Calculated properties

1. Ti4CP2N (P-3m1): GGA-PBEsol volume 12 Å³/atom
2. tantalum nitride Ta₃N₂ (P3̄1m): r2SCAN meta-GGA energy of formation -1.1 eV/atom
3. ZnSr₂PN (P2₁/m), temperature: 600 K: r2SCAN meta-GGA lattice thermal conductivity within one 100 nm grain (a) 1.4 W/(m K), lattice thermal conductivity within one 100 nm grain (b) 2.4 W/(m K), lattice thermal conductivity within one 100 nm grain (c) 1.3 W/(m K)
4. Ca2BN (C2/m): r²SCAN+rVV10 plasma frequency 2.85 eV, rms Fermi velocity 4.66 ×10⁵ m/s, resistivity times mean free path 29.5 ×10⁻¹⁶ Ω m², lowest plasma frequency 1.94 eV, highest plasma frequency 3.34 eV, resistivity times mean free path along best axis 22.4 ×10⁻¹⁶ Ω m²